We ran vdW-DF2 on monoclinic K$_3$YF$_6$ (remark: without LO-TO splitting) and found that its top zone-centre optical mode is 441 cm^-1.
We ran r2SCAN+rVV10 on trigonal PbLa$_2$Br$_2$ (No. 164) and found that its energy above hull (E$_{hull}$) is 11 meV atom⁻¹, its cohesion energy is 4.52 eV atom⁻¹, its density is 6.09 g cm⁻³ and its E$_{form}$ (SOC) is -1.627 eV atom⁻¹.
We ran r2SCAN with HSE06 band edges on Cu$_2$Sb deposited on SiGe (110) (remark: this method failed its lab check) and found that its E$_c$ − E$_F$ at the interface is 0.79 eV and its E$_F$ − E$_v$ at the interface is 0.25 eV.
When tetragonal Ba$_2$Ag$_2$TeSeF$_2$ (No. 99) is calculated with r2SCAN meta-GGA, the average on-site force constant of Ag is 31 N/m, the average on-site force constant of Ba is 85 N/m, the average on-site force constant of Te is 85 N/m, the average on-site force constant of Se is 69 N/m and the average on-site force constant of F is 54 N/m.
When orthorhombic Sc$_4$NbN$_5$ (No. 71) is calculated with HSE06 hybrid DFT, the theoretical E$_{gap}$ is 0.00 eV.
We ran r2SCAN+U on CoFe2(AsO4)2(OH)2·4H2O (P21/c) and found that its d$_{NN}$(H–O) is 0.97 Å, its d$_{NN}$(As–O) is 1.67 Å, its d$_{NN}$(Fe–O) is 1.98 Å and its d$_{NN}$(Co–O) is 2.03 Å.
When orthorhombic SrCuGa$_3$ (No. 63) is calculated with r2SCAN meta-GGA, the bulk elastic modulus is 66 GPa.
When orthorhombic SnHgSeTe (No. 26) is calculated with rVV10, the density is 7.367 g cm⁻³, the mean distance to the closest neighbouring atom is 2.878 Å, the a is 4.427 Å, the unit-cell edge length b is 4.421 Å and the lattice constant c is 12.11 Å.
When Ni3Te4 (C2/m) is calculated with r2SCAN meta-GGA, the spectral width of the hyperbolic regime is 0.00 eV and the avg. Im ε$_{inter}$ for λ from 800 to 2500 nm is 53.
When hexagonal V$_4$GeAsN$_2$ (No. 187) is calculated with r2SCAN meta-GGA, the ΔH$_f$ is -0.83 eV atom⁻¹.
We ran HSE06 hybrid DFT on trigonal Mg$_2$Ga$_2$Te$_5$ (No. 164) and found that its theoretical direct gap E$_g$^dir is 0.77 eV, its theoretical band gap including spin-orbit coupling is 0.49 eV and its theoretical lowest direct energy gap with spin–orbit effects is 0.49 eV.
When interstitial W in rhombohedral YOF (R-3m) is calculated with HSE06 hybrid DFT (remark: further charges may be stable), the ZPL energy for electron capture by the +3 charge state is 4.07 eV, the reorganisation energy λ for electron capture by a centre of charge +3 is 0.91 eV, the average phonon energy ⟨ħω⟩ for electron trapping at a defect of charge +3 is 60 meV, the lower limit on the Huang–Rhys factor for electron capture by a center of charge +3 is 15.3, the classical NMP barrier (e⁻ capture, initial charge state +3) is 2.74 eV and the emission peak energy for radiative electron capture in charge state +3 is 3.16 eV.
When monoclinic La$_8$Ga$_2$Sn (No. 12) is calculated with r2SCAN meta-GGA, the ε$_2$^inter(3 eV) is 11 and the ε$_2$^inter(5 eV) is 5.5.
We ran r2SCAN meta-GGA on tetragonal Ag$_2$RhF$_6$ (No. 136) and found that its density is 5.38 g cm⁻³.
We ran r2SCAN meta-GGA on interstitial W (W$_{\mathrm{i}}$) diffusion in bixbyite In$_2$O$_3$ (4+ charge state) (remark: In r2SCAN a form with the displaced host atom further from the guest, or the host further rearranged, lies up to 1.2 eV below the lowest compact form; If the spin changes on the way, to 2 unpaired electrons, the barrier in r2SCAN could be as low as 1.58 eV; If the spin changes on the way, to 2 unpaired electrons, the barrier in HSE06 could be as low as 1.50 eV; this method missed its lab check) and found that its 3D migration barrier is 1.94 eV.
When Y3AgGa2 (P4/mmm) is calculated with r2SCAN meta-GGA, the frequency of the lowest Γ-point optical mode (negative values denote imaginary frequencies) is 71.63 cm^-1.
We ran r2SCAN+rVV10 with HSE06 band edges on a Te self-interstitial in tetragonal In$_2$TeSe$_2$ (No. 109) (remark: further charges may be stable) and found that its (+2/0) defect level above the top of the valence band is 0.38 eV and its (+2/0) defect level below the bottom of the conduction band is 1.83 eV.
When GeSi15C16 (P-42m) is calculated with HSE06 hybrid DFT, the ΔH$_f$ is -0.23 eV atom⁻¹.
When cubic NbFeSn (No. 216) is calculated with r2SCAN meta-GGA, the average Bader volume per Nb atom is 16.7 Å³, the average Bader volume per Fe atom is 15.5 Å³ and the average Bader volume per Sn atom is 22.8 Å³.
We ran r2SCAN meta-GGA on hexagonal PdIn$_2$Ga$_3$ (No. 194) and found that its density of electronic states at ε$_F$ is 0.32 per eV per atom.
We ran DD-RSH-CAM on rhombohedral K$_2$InBiBr$_6$ (No. 146) and found that its theoretical E$_{gap}$ is 2.43 eV.
We ran r2SCAN meta-GGA on orthorhombic Ni$_2$Cu$_3$Zn$_3$ (No. 47) and found that its Fermi-level DOS projected onto Ni 3d orbitals (per eV per Ni atom) is 0.65, its Fermi-level DOS projected onto Cu 3d orbitals (per eV per Cu atom) is 0.10 and its Fermi-level DOS projected onto Zn 3d orbitals (per eV per Zn atom) is 0.010.
When Nb2Al3 (Fdd2) is calculated with r2SCAN meta-GGA, the electric field gradient V$_{zz}$ at Nb is -3.63 ×10²¹ V/m², the asymmetry parameter η of the Nb EFG tensor is 0.46, the magnitude of the Nb quadrupole coupling constant is 28.1 MHz and the highest Nb NQR frequency is 4.60 MHz.
When orthorhombic Cu$_2$Se$_3$ (No. 43) is calculated with r2SCAN meta-GGA, the lightness in the CIE L*a*b* color space is 70, the CIE 1976 a* coordinate is 3, the b* is 0.00 and the C*$_{ab}$ is 3.
We ran r2SCAN+rVV10 on orthorhombic Y$_4$SiTe$_3$ (No. 65) and found that its ħω_p is 3.43 eV, its rms band velocity at the Fermi level is 5.64 ×10⁵ m/s, its ρλ is 24.9 ×10⁻¹⁶ Ω m², its plasma frequency along the direction where it is lowest is 3.27 eV, its largest principal plasma frequency is 3.66 eV and its figure of merit ρλ along the optimal transport axis is 22.4 ×10⁻¹⁶ Ω m².
We ran r2SCAN meta-GGA on tetragonal BaPbZn$_2$F$_8$ (No. 82) and found that its hole eff. mass (ab plane) is 6.3 m₀ and its c-axis hole effective mass is 2.1 m₀.
We ran r2SCAN+D3(BJ) on monoclinic ordered Rb$_{1.25}$K$_{0.75}$S (No. 6) and found that its theoretical E$_{gap}$ is 2.65 eV.
We ran r2SCAN meta-GGA on orthorhombic Au$_3$In$_2$Sb (No. 63) and found that its density of electronic states at ε$_F$ is 0.31 per eV per atom.
When orthorhombic LaY$_3$As$_4$(201) (No. 65) (LaY$_3$As$_4$-terminated, with LaY$_3$As$_4$ beneath) is calculated with r2SCAN+rVV10, the Δz of surface As (positive away from the slab center) is 0.03 Å, the Δz of surface La (positive away from the slab center) is 0.06 Å and the Δz of surface Y (positive away from the slab center) is -0.15 Å.
When Rb2Pu3AsO12 (P-1) is calculated with r2SCAN+U, the average Bader volume per Rb atom is 31.1 Å³, the average Bader volume per Pu atom is 14.5 Å³, the average Bader volume per As atom is 5.9 Å³ and the average Bader volume per O atom is 16.2 Å³.
We ran r2SCAN+rVV10 on a neutral N vacancy in C14H13N5OZn (P-1) (site 2i at 0.09 0.87 0.09, N-rich) and found that its unrelaxed defect formation energy is 0.85 eV and its ΔM$_{tot}$ is 0.9 μ_B.
When monoclinic Sc$_3$S$_4$ (No. 12) (-1.5% biaxial strain parallel to (010)) is calculated with PET-OMat-S (machine-learned potential), the volume per atom is 19.8 Å3/atom.